DFT results

## B2 NiMn [Pm-3m]
MEAM (force field) results
cell volume: 23.36 Å³
number of formula units Z: 1

## Ba3AsBi [P63/mmc]
PBE results
cell volume (Z = 2): 442.6 Å³

## SnBa2OS3 [Immm]
r2SCAN+D3(BJ) results
cell volume: 335.5 Å³
number of atoms in the cell: 14

## BiBaPO6 [P312]
r2SCAN results
cell volume (Z = 1): 131.6 Å³
volume per atom: 14.63 Å³